Simulation summary

| Crystal | Symmetry | Theory | Average volume per atom [Å³ per atom] |
|---|---|---|---|
| C13H10N4S | C2/c, No. 15 | r2SCAN+rVV10 | 10.4 |